## BiLa₂NiO₆ [P2₁/c, monoclinic]
r²SCAN+U results
elastic stiffness constant C11: 212 GPa
elastic stiffness constant C12: 122 GPa
elastic stiffness constant C13: 102 GPa
elastic stiffness constant C22: 205 GPa
elastic stiffness constant C23: 108 GPa
elastic stiffness constant C33: 197 GPa

## Ni2V2O7 [P21/c]
r²SCAN+U results
elastic stiffness constant C44: 66.5 GPa
elastic stiffness constant C55: 51.9 GPa
elastic stiffness constant C66: 58.6 GPa
elastic stiffness constant C15: 12.5 GPa
elastic stiffness constant C25: 8.2 GPa
elastic stiffness constant C35: 13.1 GPa

## As₆CaO₂₄Ti₄ [R3̄, rhombohedral]
r²SCAN results
elastic stiffness constant C15: 1.1 GPa

## DyLiO₈W₂ [P2/c, monoclinic]
r²SCAN results
elastic stiffness constant C44: 21.6 GPa
elastic stiffness constant C55: 38.8 GPa
elastic stiffness constant C66: 56.2 GPa
elastic stiffness constant C15: -5.3 GPa
elastic stiffness constant C25: 37.2 GPa
elastic stiffness constant C35: 2.0 GPa

## CuSe₄Te [P2/c, monoclinic]
r²SCAN+rVV10 results
elastic stiffness constant C46: -0.1 GPa

## AlAu₅Ca [I4̄m2, tetragonal]
r²SCAN results
remark: elastically unstable
elastic stiffness constant C11: 70.7 GPa
elastic stiffness constant C12: 170 GPa
elastic stiffness constant C13: 87.2 GPa
elastic stiffness constant C33: 200 GPa
elastic stiffness constant C44: 12.1 GPa
elastic stiffness constant C66: 28.9 GPa

## Co₂Ga₃Ti₃ [P6̄2m, hexagonal]
r²SCAN results
elastic stiffness constant C11: 255 GPa
elastic stiffness constant C12: 102 GPa
elastic stiffness constant C13: 92.2 GPa
elastic stiffness constant C33: 222 GPa
elastic stiffness constant C44: 101 GPa

## Ga₄O₇Sr [C2/c, monoclinic]
r²SCAN results
elastic stiffness constant C11: 159 GPa
elastic stiffness constant C12: 70.9 GPa
elastic stiffness constant C13: 72.1 GPa
elastic stiffness constant C22: 161 GPa
elastic stiffness constant C23: 63.7 GPa
elastic stiffness constant C33: 186 GPa